We ran r2SCAN meta-GGA on the (100) surface of Hg2P3Cl (C2/c) (ending in Hg over P) and found that its surface relaxation Δz of the outer Hg atoms (relative to the slab center, outward positive) is -0.87 angstrom.
When a (100)-oriented surface of orthorhombic Cr3C2 (chrome carbide) (Cmcm) (outermost layer Cr3C2, subsurface Cr3C2) is calculated with r2SCAN meta-GGA, the surface relaxation Δz of the outer Cr atoms (relative to the slab center, outward positive) is -0.05 angstrom.
When the (110) surface of CsNbN2 (Fd-3m) (ending in half a plane of N over CsNbN) is calculated with r2SCAN meta-GGA, the surface relaxation Δz of the outer N atoms (relative to the slab center, outward positive) is -0.32 angstrom.
We ran r2SCAN+rVV10 on a (11-20)-oriented surface of rhombohedral CoSc7I12 (R-3) (outermost layer I, subsurface I, I and Sc) and found that its surface relaxation Δz of the outer I atoms (relative to the slab center, outward positive) is -0.06 angstrom.